Calculated properties

ScNi₇ [P6̄m2], v_Ni⁰ center (site 2 of 3), supercell size: 24 atoms
functional: optB86b-vdW
electronic density of states near the Fermi level (within about 0.4 eV): 1.387 states/eV per atom
spin polarization around the Fermi energy: -31.00 %
total spin magnetic moment of the cell: 5.652 μB
max. atomic spin moment m_s: 0.385 μB

δ-WN, B_N center, 12.5% B-doped
functional: WC
electronic density of states near the Fermi level (within about 0.4 eV): 0.442 states/eV per atom

LaIrGa3 [Fmm2]
functional: OFR2
electronic density of states near the Fermi level (within about 0.4 eV): 0.548 states/eV per atom

WTiC₂ [P31m]
functional: hybrid DFT (HSE06)
electronic density of states near the Fermi level (within about 0.4 eV): 0.299 states/eV per atom

Re₃SnS₄Te₄ [R3m], Sn_Te⁰ center (next to 2 Re and 1 Sn), supercell size: 24 atoms
functional: v2-sregTM
electronic density of states near the Fermi level (within about 0.4 eV): 0.419 states/eV per atom

YLuTa₂N₄ [P3̄m1], periodic 1/1 multilayer
functional: DFT (PBEsol)
electronic density of states near the Fermi level (within about 0.4 eV): 0.047 states/eV per atom

Sc4GaC2Sb [P-6m2], neutral Sb vacancy, 32-atom cell
functional: MS1
electronic density of states near the Fermi level (within about 0.4 eV): 0.327 states/eV per atom

SrGaSi [I41md], neutral C interstitial, 30-atom cell
functional: hybrid DFT (HSE06)
electronic density of states near the Fermi level (within about 0.4 eV): 0.307 states/eV per atom

ordered CaMg₁.₅Zn₀.₅ [R3̄m], Oᵢ⁰ center, supercell size: 24 atoms
functional: DFT (PBEsol)
electronic density of states near the Fermi level (within about 0.4 eV): 0.587 states/eV per atom

Mn₄Rh₃AuSb₄ [P4̄3m]
functional: BEEF-vdW
electronic density of states near the Fermi level (within about 0.4 eV): 0.544 states/eV per atom
spin polarization around the Fermi energy: 14.99 %
max. atomic spin moment m_s: 3.826 μB
magneto-crystalline anisotropy energy per atom (positive values indicate an easy axis): 0.000 meV/atom
E_MCA/V (easy axis positive): 0.000 MJ/m³
element-resolved orbital moment for the most magnetic element: 0.026 μB

Zr₂TiGaC [Cmcm]
functional: AM05
electronic density of states near the Fermi level (within about 0.4 eV): 0.764 states/eV per atom

Ru₃Ni₃GeSi₅ [P4mm]
functional: SCAN
electronic density of states near the Fermi level (within about 0.4 eV): 0.406 states/eV per atom

ordered Ge₁.₂₅Si₁.₇₅C [Pm]
functional: revTPSS
electronic density of states near the Fermi level (within about 0.4 eV): 0.088 states/eV per atom

NbAu₂ [P6/mmm], Pt_Au center, 5.56% Pt-doped
functional: hybrid DFT (HSE06)
electronic density of states near the Fermi level (within about 0.4 eV): 0.249 states/eV per atom

TaV₂W₃ [P4/mmm], Nb_W center (next to 8 V and 6 W), 1-in-12 replacement
functional: HISS
electronic density of states near the Fermi level (within about 0.4 eV): 0.735 states/eV per atom

Y₆Zn₃HgIn₂ [I4mm]
functional: DFT (PBEsol)
electronic density of states near the Fermi level (within about 0.4 eV): 0.765 states/eV per atom
Hill shear modulus: 34.07 GPa
Young's modulus (Voigt–Reuss–Hill average): 87.52 GPa
highest Γ-point phonon frequency of the simulation cell: 184.2 1/cm
energy of mixing ΔE_mix (reference states: Y₃Zn₂In and Y₃Hg₂In, both in space group P4/mmm): 4.177 meV/atom
Poisson's ratio from the Hill-averaged bulk and shear moduli: 0.285